Simulation summary

Within r2SCAN meta-GGA, CsH (cesium hydride) (No. 87) is found to have a unit cell volume (16 atoms) of 626.9 Å³ and a volume per atom of 39.18 Å³. MgCdZnTe3 (Imm2) was studied in DFT (PBEsol), where its unit-cell volume (12 atoms) equals 380.8 Å³ and its volume per atom equals 31.73 Å³. K2Pd3Te4 (potassium palladium telluride) (No. 69) was studied in MACE-MPA-0 (machine-learned potential), where its conventional cell volume (36 atoms) equals 1101 Å³. intermetallic Hf2Al (No. 194) was studied in vdW-DF-cx, where its unit cell volume equals 116.4 Å³ and its number of atoms in the cell equals 6. Within RPBE, Pd is found to have a unit-cell volume of 62.97 Å³ and a number of atoms in the cell of 4. intermetallic V5Ni3Ga18 (No. 8) was studied in DFT (PBE), where its unit cell volume (52 atoms) equals 827.3 Å³ and its volume per atom equals 15.91 Å³. La2S3 (lanthanum sulfide) (No. 164) was studied in DFT (PBEsol), where its unit cell volume (5 atoms) equals 127.9 Å³ and its volume per atom equals 25.59 Å³. Ba4ZnP3O12 (No. 164) was studied in r2SCAN meta-GGA, where its cell volume (40 atoms) equals 582.0 Å³. Within PET-OMAD-S (machine-learned potential), SnPb3S3Te (No. 38) is found to have a unit-cell volume of 434.1 Å³ and a number of formula units Z of 2. Within GFN1-xTB (tight binding), SiGe (No. 166) is found to have a unit cell volume (hexagonal axes) of 278.0 Å³, a number of formula units Z of 6 and a volume per atom of 23.17 Å³. ZnWN2 (P63/mmc) was studied in r2SCAN+SOC, where its conventional cell volume equals 78.58 Å³ and its number of atoms in the cell equals 8. Within MACE-MPA-0 (machine-learned potential), Hg4BeS4Se (R3m) is found to have a unit cell volume (hexagonal axes) of 751.1 Å³ and a number of atoms in the cell of 30. InGa2 (I4/mmm) was studied in r2SCAN meta-GGA, where its unit-cell volume (6 atoms) equals 124.5 Å³. anatase-type IrO2 was studied in DFT (PBEsol), where its cell volume V equals 144.6 Å³, its number of atoms in the cell equals 12 and its volume per atom equals 12.05 Å³. Within r2SCAN+rVV10, Na2HfSe3 (sodium hafnium selenide) (No. 15) is found to have a unit cell volume of 1116 Å³ and a number of atoms in the cell of 48. Sc2CCl2 (No. 166) was studied in r2SCAN meta-GGA, where its unit-cell volume (hexagonal axes, 15 atoms) equals 280.7 Å³.